Task: estimate the r²SCAN+rVV10 result for Sr$_{2}$CaAsN [P4/mmm, #123].
Answer: formation energy from the elements -1.17 eV/atom

Task: estimate the DFT-PBEsol result for Ga$_{7}$P$_{3}$As$_{3}$Sb [Imm2, #44].
Answer: hole effective mass (harmonic mean over directions) 0.126 m_0

Task: estimate the DFT (r2SCAN) result for scandium zirconium titanium oxide (Sc$_{2}$ZrTiO) [P4/mmm, #123].
Answer: mean Bader basin volume V$_{Bader}$ of Sc 13.6 Å3, mean Bader basin volume V$_{Bader}$ of Zr 23.4 Å3, mean Bader basin volume V$_{Bader}$ of Ti 26.4 Å3 and mean Bader basin volume V$_{Bader}$ of O 11.3 Å3

Q: What does r²SCAN+rVV10 give for vanadium manganese selenide (VMnSe$_{5}$) [P2$_{1}$/m, #11]?
A: The N(E) within ~0.4 eV of E$_{F}$ is 0.284 states/eV per atom, the electron spin polarization in an energy window around E$_{F}$ is 82.73 % and the max. atomic spin moment m$_{s}$ is 3.367 μB.

Task: estimate the DFT (r2SCAN) result for lanthanum nickel silicide (LaNi$_{4}$Si) [Cmmm, #65].
Answer: square root of the mean-square Fermi velocity 0.35 ×10⁶ m/s, electron–phonon coupling-weighted log-average phonon energy ħω_log 18 meV, coupling-weighted RMS phonon energy 22 meV, electron-phonon coupling constant λ times mean square phonon energy 170 meV², phonon energy at 50% of the integrated e-ph coupling strength λ 18 meV and energy of the highest-frequency phonon mode 46 meV

Q: What does DFT (r2SCAN) give for V4GaPN2 [P-6m2]?
A: The largest spin magnetic moment in an atom-centered sphere is 0.65 μB and the energy of the most stable non-altermagnetic spin configuration with respect to the most stable altermagnetic one is -13 meV per magnetic atom.

Task: estimate the r²SCAN+rVV10 result for C$_{6}$H$_{8}$CuN$_{10}$O$_{2}$ [P2$_{1}$/c, #14].
Answer: m$_{h}$* along c 3.8 m_0 and hole mass along the b-axis 4.3 m_0

Task: estimate the DFT (r2SCAN) result for CrB-type ThRh.
Answer: density of states at the Fermi level 0.58 per eV per atom

Q: What does r²SCAN+rVV10 give for Ra$_{2}$PoSe$_{2}$ [I4/mmm, #139]?
A: The valence-band separation E$_{v1}$ − E$_{v2}$ is 0.56 eV.

Task: estimate the r²SCAN+rVV10 result for CsPuSiS$_{4}$ [P-1, #2].
Answer: net magnetization 0.71 μB per atom

Task: estimate the DFT (r2SCAN) result for hafnium gallium silicide (Hf$_{4}$GaSi$_{3}$) [Pmm2, #25].
Answer: density of states at the Fermi level with spin-orbit coupling 0.35 per eV per atom

Task: estimate the DFT (r2SCAN) result for sodium strontium manganese hydride (NaSrMnH$_{6}$) [F-43m, #216].
Answer: electron DOS effective mass 5.4 m_0, effective DOS N$_{c}$ (T = 300 K) 3.2e+20 cm⁻³, energy separation to the next conduction band of the same spin 0.00 eV, hole effective mass 11 m_0, density-of-states mass m$_{d}$* for holes 11 m_0 and VB effective density of states at room temperature 9.7e+20 cm⁻³

Q: What does DFT (r2SCAN) give for a (01-12) slab of Na-Sr-Cd compound Na$_{2}$Sr$_{2}$Cd$_{15}$ [R-3m, #166] (remark: perhaps lowered by a distortion)?
A: The surface energy σ is 0.56 J/m^2.

Task: estimate the r²SCAN+U result for wolframite-type NiMoO$_{4}$.
Answer: formation energy from the elements -1.74 eV/atom
Experimentally, NiMoO4 (C2/m) has a formation enthalpy of -251.3 kcal/mol, or -1.816 eV/atom (298 K).

Q: What does hybrid DFT (HSE06) give for C$_{13}$H$_{15}$ClMoO$_{3}$ [P-1, #2]?
A: The calculated smallest direct band-gap energy E$_{g}$,dir is 3.26 eV and the calculated energy gap including spin-orbit interaction is 3.26 eV.

Task: estimate the HSE06 + SOC result for holes in LaRhO3 [Pnma].
Answer: largest ratio of power factor to scattering time at room temperature 6.7 ×10¹⁰ W/(m K² s), largest ratio of power factor to scattering time at 600 K 20 ×10¹⁰ W/(m K² s) and largest ratio of power factor to scattering time at 900 K 30 ×10¹⁰ W/(m K² s)